Formula; Space group; System; Method; Result
MnCo5Ga4; P4/mmm; -; PBEsol+DMFT; "largest lasting magnetic moment of any d shell in the paramagnetic regime 3.284 μ_B; largest instantaneous d-shell moment m_inst 3.498 μ_B"
HfTe6VZr; #146; -; PBEsol+DMFT; "largest lasting magnetic moment of any d shell in the paramagnetic regime 1.826 μ_B; largest instantaneous d-shell moment m_inst 2.441 μ_B; QP mass enhancement 2.665"
Ge2PdZr; #129; -; PBEsol+DMFT; "largest lasting magnetic moment of any d shell in the paramagnetic regime 0.029 μ_B; largest instantaneous d-shell moment m_inst 0.755 μ_B; QP mass enhancement 1.018"
CrP2Se6; #146; -1.5% biaxial strain in the (0001) plane; PBEsol+DMFT; "largest lasting magnetic moment of any d shell in the paramagnetic regime 3.005 μ_B; largest instantaneous d-shell moment m_inst 3.288 μ_B"
Ag2Pt3; -; thin (0001)-oriented layer, about 12 Å thick, with Ni for the outermost Pt; PBEsol+DMFT; "largest lasting magnetic moment of any d shell in the paramagnetic regime 0.892 μ_B; largest instantaneous d-shell moment m_inst 1.046 μ_B"
Ga4V; #229; on the lattice of MnGa4; PBEsol+DMFT; "largest lasting magnetic moment of any d shell in the paramagnetic regime 0.431 μ_B; largest instantaneous d-shell moment m_inst 1.807 μ_B; QP mass enhancement 1.302"
Ni3Cu3Al2; P3m1; -; PBEsol+DMFT; "largest lasting magnetic moment of any d shell in the paramagnetic regime 0.335 μ_B; largest instantaneous d-shell moment m_inst 1.029 μ_B"
Co4FePd2Pt3; #25; -; PBEsol+DMFT; "largest lasting magnetic moment of any d shell in the paramagnetic regime 2.706 μ_B; largest instantaneous d-shell moment m_inst 2.893 μ_B"
Cu4MnS5; #82; -1% biaxial strain in the (001) plane; PBEsol+DMFT; "largest lasting magnetic moment of any d shell in the paramagnetic regime 1.450 μ_B; largest instantaneous d-shell moment m_inst 2.404 μ_B; QP mass enhancement 2.693"
As2LiNi2; #139; -; PBEsol+DMFT; "largest lasting magnetic moment of any d shell in the paramagnetic regime 0.077 μ_B; largest instantaneous d-shell moment m_inst 0.995 μ_B; QP mass enhancement 1.290"
Ni7Li3; C2/m; -; PBEsol+DMFT; "largest lasting magnetic moment of any d shell in the paramagnetic regime 0.274 μ_B; largest instantaneous d-shell moment m_inst 1.005 μ_B; QP mass enhancement 2.152"
F6MnSr2; #64; on the lattice of Sr2CuF6; PBEsol+DMFT; "largest lasting magnetic moment of any d shell in the paramagnetic regime 4.917 μ_B; largest instantaneous d-shell moment m_inst 4.925 μ_B"